Computed values

An Al-on-Zn substitution in Ba₂ZnSi₂O₇ in C2/c (Δμ at the growth limit of lowest defect ΔH_f) was studied in r2SCAN with HSE06 band edges (remark: further charges may be stable), where its defect formation energy at mid-gap equals -0.75 eV.
A vacant S site in ordered MoSe₁.₅S₀.₅ in P-6m2 (Δμ at the growth limit of lowest defect ΔH_f) was studied in r2SCAN+rVV10 with HSE06 band edges, where its defect formation energy at mid-gap equals 1.99 eV.
Within r2SCAN with HSE06 band edges, a Mg-on-Zn antisite in MgHgZn₂S₄ in I-42m (Δμ at the growth limit of lowest defect ΔH_f) is found to have a defect formation energy at mid-gap of 0.01 eV.
Within r2SCAN with HSE06 band edges, S vacancy in CdGaAsS in R3m (in the growth that favours it most) is found to have a defect formation energy at mid-gap of 1.08 eV.
Within r2SCAN with HSE06 band edges, a vacant In site in luzonite-type In₀.₂₅Ga₀.₇₅P (Δμ at the growth limit of lowest defect ΔH_f) (remark: further charges may be stable) is found to have a defect formation energy at mid-gap of 3.16 eV.
Within r2SCAN with HSE06 band edges, a Si-on-Ga substitution in ordered Ga₀.₅Al₀.₅N in Pmc2₁ (Δμ at the growth limit of lowest defect ΔH_f) is found to have a defect formation energy at mid-gap of -0.32 eV.
H in an interstitial position in Ca₂AgBiS₄ in Fmm2 (Δμ at the growth limit of lowest defect ΔH_f) was studied in r2SCAN with HSE06 band edges, where its defect formation energy at mid-gap equals 1.10 eV.
A vacant Te site in Bi₂TeO₆ in P2₁/c (chemical potentials set by the host's decomposition products) was studied in r2SCAN with HSE06 band edges, where its defect formation energy at mid-gap equals 3.29 eV.
Sn on Cd's site in Ag2CdSnS4 in Pc (in the growth that favours it most) was studied in r2SCAN+rVV10 with HSE06 band edges (remark: further charges may be stable), where its defect formation energy at mid-gap equals 0.97 eV.
A Tb-on-Cd substitution in ordered CdTe₀.₇₅Se₀.₂₅ in P-43m (Δμ at the growth limit of lowest defect ΔH_f) was studied in r2SCAN+rVV10 with HSE06 band edges (remark: further charges may be stable), where its defect formation energy at mid-gap equals 1.25 eV.
A Se-on-Te substitution in BiSiTe₃ in P-31m (Δμ at the growth limit of lowest defect ΔH_f) was studied in r2SCAN+rVV10 with HSE06 band edges, where its defect formation energy at mid-gap equals 0.07 eV.
A Mg-on-Cd antisite in MgCdGe₂As₄ in I-4 (Δμ at the growth limit of lowest defect ΔH_f) was studied in r2SCAN+rVV10 with HSE06 band edges, where its defect formation energy at mid-gap equals 0.03 eV.
A Cr-on-Cu substitution in chalcopyrite CuBS₂ (Δμ at the growth limit of lowest defect ΔH_f) was studied in r2SCAN with HSE06 band edges, where its defect formation energy at mid-gap equals 2.23 eV.
F on Te's site in IrSbTe in P213 (in the growth that favours it most) was studied in r2SCAN with HSE06 band edges (remark: further charges may be stable), where its defect formation energy at mid-gap equals 2.13 eV.
F on O's site in Y4GeO8 in Pnma (site 4c at 0.12 0.25 0.78, in the growth that favours it most) was studied in r2SCAN with HSE06 band edges (remark: further charges may be stable), where its defect formation energy at mid-gap equals 0.24 eV.
A vacant S site in ordered Mg₀.₇₅Hg₀.₂₅S in P-43m (Δμ at the growth limit of lowest defect ΔH_f) was studied in r2SCAN with HSE06 band edges (remark: further charges may be stable), where its defect formation energy at mid-gap equals 2.42 eV.
Within r2SCAN with HSE06 band edges, Si on Al's site in AgHg2AlS4 in I-42m (in the growth that favours it most) is found to have a defect formation energy at mid-gap of -0.37 eV.
A native Se interstitial in Cu₃PSe₄ in I-42m (Δμ at the growth limit of lowest defect ΔH_f) was studied in r2SCAN with HSE06 band edges (remark: further charges may be stable), where its defect formation energy at mid-gap equals 2.52 eV.
Within r2SCAN with HSE06 band edges, an Al-on-In antisite in Cu₂InAlSe₄ in I-42m (Δμ at the growth limit of lowest defect ΔH_f) is found to have a defect formation energy at mid-gap of 0.12 eV.
Within r2SCAN with HSE06 band edges, O on As's site in AgGa3As2Se2 in P-4m2 (in the growth that favours it most) is found to have a defect formation energy at mid-gap of 2.28 eV.
A native S interstitial in HfS₂ in R-3m (Δμ at the growth limit of lowest defect ΔH_f) was studied in r2SCAN+rVV10 with HSE06 band edges, where its defect formation energy at mid-gap equals 1.42 eV.
Within r2SCAN with HSE06 band edges, a Nd-on-Sn substitution in TiSnO₄ in I4₁md (Δμ at the growth limit of lowest defect ΔH_f) is found to have a defect formation energy at mid-gap of 2.10 eV.
A Mo-on-Sr antisite in Sr₃MoO₆ in P2₁/c (lattice site 2a (0 0 0), growth environment most favourable for its incorporation) was studied in r2SCAN with HSE06 band edges (remark: further charges may be stable), where its defect formation energy at mid-gap equals -5.14 eV.
A vacant Te site in ZnIn₂Te₃Se in P1 (lattice site 1a (0.64 0.14 0.26), growth environment most favourable for its incorporation) was studied in r2SCAN+rVV10 with HSE06 band edges, where its defect formation energy at mid-gap equals 1.60 eV.
Within r2SCAN+rVV10 with HSE06 band edges, a Se-on-Sb antisite in ordered Sb₂Se₀.₇₅S₂.₂₅ in P-1 (Wyckoff position 2i (0.36, 0.17, 0.47), at the chemical potential limit that most favours the defect) is found to have a defect formation energy at mid-gap of 0.47 eV.
Within r2SCAN+rVV10 with HSE06 band edges, a vacant B site in Bi₃B₅O₁₂ in Pnma (8d (0.13, 0.6, 0.23), at the defect's most favourable chemical potentials) is found to have a defect formation energy at mid-gap of 0.62 eV.
Within r2SCAN with HSE06 band edges, a F-on-O substitution in delafossite AgGaO₂ in R-3m (chemical potentials set by the host's decomposition products) (remark: further charges may be stable) is found to have a defect formation energy at mid-gap of 0.63 eV.
A Li-on-Ca substitution in Sr₅CaAl₂O₈F₂ in Fmm2 (Δμ at the growth limit of lowest defect ΔH_f) was studied in r2SCAN with HSE06 band edges (remark: further charges may be stable), where its defect formation energy at mid-gap equals -0.59 eV.
An Al-on-Zn substitution in ZnSnSb₂ in I-42d (Δμ at the growth limit of lowest defect ΔH_f) was studied in r2SCAN+rVV10 with HSE06 band edges, where its defect formation energy at mid-gap equals 0.35 eV.
A F-on-S substitution in CaGa₂S₄ in Fddd (32h position, fractional coordinates 0.0, 0.34, 0.5, optimal growth conditions for forming this defect) was studied in r2SCAN with HSE06 band edges, where its defect formation energy at mid-gap equals 1.63 eV.
Within r2SCAN+rVV10 with HSE06 band edges, H in an interstitial position in MoTe₂ in P-6m2 (Δμ at the growth limit of lowest defect ΔH_f) is found to have a defect formation energy at mid-gap of 1.13 eV.
An As-on-Se substitution in InSiSe₃ in P-31m (Δμ at the growth limit of lowest defect ΔH_f) was studied in r2SCAN+rVV10 with HSE06 band edges, where its defect formation energy at mid-gap equals 1.12 eV.